Calculated properties

formula & symmetry & system & theory & remark & result \\
\hline
Mg2HgSe3 & Cc & Li on Hg's site & r2SCAN+rVV10 with HSE06 band edges & further charges may be stable & E(-1/0) - E_VBM 0.52 eV; E_CBM - E(-1/0) 1.68 eV \\
NiYZn2 & Cmcm & - & DFT-r2SCAN & - & PDOS(EF) of yttrium 4d orbitals per eV per atom of Y 0.90; PDOS(EF) of nickel 3d orbitals per eV per atom of Ni 0.47; PDOS(EF) of zinc 3d orbitals per eV per atom of Zn 0.011 \\
α-ZnAl2S4(110)/rhombohedral B(11-20) junction & - & - & r2SCAN+rVV10 & - & ideal work of separation (W_sep) 2.24 J/m^2; closest atomic contact across the interface 1.87 angstrom; interfacial dipole shift 0.107 eV \\
Ca2Pd2Au15 & R-3m & - & DFT-r2SCAN & - & Re εr at 633 nm wavelength -8.9; imaginary part of the dielectric function at 633 nm 14 \\
hexagonal La(0001)/fcc Pd(111) junction & - & - & r2SCAN+rVV10 & - & ideal work of separation (W_sep) 4.25 J/m^2; closest atomic contact across the interface 2.52 angstrom; ΔΦ (La relative to Pd) -1.93 eV \\
H6Na2O6Pt & P-3 & - & HSE06+D3 & - & highest phonon frequency at q = 0 for the cell used in the calculation 3653 cm-1 \\
CuGeSr2 & P21/m & - & DFT-r2SCAN & - & worst-axis resistivity scaling figure of merit ρ0 × λ 105 ×10⁻¹⁶ Ω m²; current spin polarisation P -27 % \\
BiLuO4 & P21/c & - & DFT-HSE06 & - & calculated VBM–CBM gap 2.37 eV \\
P4/mmm TiAl(101) on P21 Te2O5(10-1) & - & - & r2SCAN+rVV10 with HSE06 band edges & this method failed a lab check: a barrier's change between two metals on one substrate & Schottky barrier height for electrons 1.12 eV; Schottky barrier height for holes 2.21 eV \\
BrCl4Pu2 & R-3m & - & r2SCAN+U & - & CIELAB lightness 42; CIELAB red-green coordinate a* -2; colour coordinate b* -6; chroma in the CIE L*a*b* colour space 6 \\
Co2Ga2La & Fmmm & - & DFT-r2SCAN & - & Ga 4s orbital occupancy per atom 1.2; gallium 4s band centre (filled states only, Fermi level at zero) -6.52 eV; Ga 4p orbital occupancy per atom 2.3; gallium 4p band centre (filled states only, Fermi level at zero) -3.02 eV \\
Ba3Ir2LiO9 & P63/mmc & - & r2SCAN shifted to the HSE06 gap & - & long-wavelength refractive index 3.67; high-frequency dielectric constant 13.5; Δn (long-wavelength limit) 2.017; optical anisotropy Δn (589 nm) 3.081; E_onset (direct absorption, α = 1/μm) 0.50 eV \\
Au2RhSc & I4/mmm & - & DFT-r2SCAN & - & g(EF) 0.29 per eV per atom \\
CaSi & Pnma & - & DFT-r2SCAN & - & worst-axis resistivity scaling figure of merit ρ0 × λ 59.6 ×10⁻¹⁶ Ω m² \\
ordered Mg0.25Hg0.5Zn0.25Te & Pmm2 & uniaxial [001] strain of -2% & optB88-vdW & - & cell volume per atom 34.2 Å3/atom \\
Br8Cd2Pd & C2/m & - & r2SCAN + SOC & - & spin splitting of the valence band 0.00 meV; valence-band spin-splitting coefficient α 0.00 eV Å; conduction-electron spin splitting 0.00 meV; conduction band spin splitting parameter αc 0.00 eV Å \\
Ag3VSe2S2 & Cmm2 & - & r2SCAN + SOC & The undoped crystal's own electrons and holes change the coefficient by 10 μV/K or more up to 10¹⁸ per cm³ at 600 K and up to 10¹⁹ at 900 K, and the second set's often at heavier doping and lower temperature too. Those values hang on the gap, and on giving electrons and holes the same relaxation time. r2SCAN usually makes a gap too narrow. HSE06 gives these bands a gap of 1.57 eV & undoped thermopower at 600 K with ∇T along a 562 μV K⁻¹; undoped thermopower at 900 K with ∇T along a 412 μV K⁻¹; thermopower S (undoped, b direction, 600 K) 574 μV K⁻¹; thermopower S (undoped, b direction, 900 K) 424 μV K⁻¹; thermoelectric power of the undoped crystal parallel to the c axis at 600 K 562 μV K⁻¹; thermoelectric power of the undoped crystal parallel to the c axis at 900 K 416 μV K⁻¹ \\
CoF12Ta2 & P-1 & - & r2SCAN+U+rVV10 & - & Co 3d orbital occupancy per atom 7.1; band center ε_3d − E_VBM of occupied Co states -2.01 eV; Ta 5d orbital occupancy per atom 2.0; band center ε_5d − E_VBM of occupied Ta states -5.22 eV; F 2p orbital occupancy per atom 5.5; band center ε_2p − E_VBM of occupied F states -3.84 eV \\
P-4m2 InGaAs2(100) [zincblende (110)] on P-4m2 InGaP2(112) [zincblende (110)], fit 4 & - & - & r2SCAN+rVV10 & - & ideal work of adhesion 1.69 J/m^2; minimum atom–atom separation across the interface 2.36 angstrom; potential step due to the interface dipole 0.09 eV \\
C5CrTi4 & R-3m & - & revTPSS & - & largest atom-resolved magnetic moment 1.14 Bohr magnetons; spontaneous magnetization 0.00 T; absolute DOS spin polarization at EF 0.00 %; energy of the lowest non-ferromagnetic order relative to the ferromagnetic state -30 meV per magnetic atom \\
Co2Zn & I4/mmm & - & DFT-r2SCAN & - & E_f 0.02 eV atom⁻¹ \\
CaO6PtSr3 & R-3c & - & r2SCAN + SOC & - & spin splitting of the valence band 0.00 meV; valence-band spin-splitting coefficient α 0.00 eV Å; conduction-electron spin splitting 0.00 meV; conduction band spin splitting parameter αc 0.00 eV Å \\
MoRu3 & Imm2 & - & DFT-r2SCAN & - & elastic constant C44 181 GPa; elastic constant C55 155 GPa; elastic constant C66 168 GPa \\
K2O6TiU & Fm-3m & - & DFT-r2SCAN & - & cell volume per atom 13.4 Å3/atom \\
BiCa8In2 & C2/m & - & DFT-r2SCAN & - & minimum Ca–In interatomic distance 3.20 angstrom; minimum Ca–Bi interatomic distance 3.30 angstrom \\
Sn4GeTe5 & I4 & - & DD-RSH-CAM & - & calculated VBM–CBM gap 0.54 eV \\
In4Mg5Pd & P4/mmm & - & DFT-r2SCAN & - & E_f -0.26 eV atom⁻¹ \\
GeMoO4 & C2/m & - & DFT-r2SCAN & - & largest atom-resolved magnetic moment 0.31 Bohr magnetons; spontaneous magnetization 0.00 T; energy of the lowest non-ferromagnetic order relative to the ferromagnetic state -5 meV per magnetic atom \\
Hf2Si2W & P4/mbm & - & DFT-r2SCAN & metallic, and in good metals electrons carry most of the heat & Pugh ratio (K/G) 1.52; speed of sound (longitudinal) 5.47 km s⁻¹; shear-wave speed cs 3.24 km s⁻¹; mean sound velocity vm 3.58 km s⁻¹; ΘD 419 K; κph,min 1.0 W/m·K \\
AgIn6Sr & P4/mmm & - & DFT-r2SCAN & - & absorption cross section per particle volume (C_abs/V) for a small sphere immersed in water, 400 to 700 nm 12 μm²/μm³; absorption cross section per particle volume (C_abs/V) for a small sphere immersed in water, 700 to 1350 nm 3.9 μm²/μm³ \\
La2FeGaO6 & P21/c & - & r2SCAN+U & - & calculated Eg (direct) 2.41 eV \\
Rb2S3 & Cmc21 & free carriers (electrons) & HSE06 + SOC & - & peak relaxation-time-normalized power factor at 300 K 6.0 ×10¹⁰ W/(m K² s); peak relaxation-time-normalized power factor at 600 K 17 ×10¹⁰ W/(m K² s); peak relaxation-time-normalized power factor at 900 K 27 ×10¹⁰ W/(m K² s) \\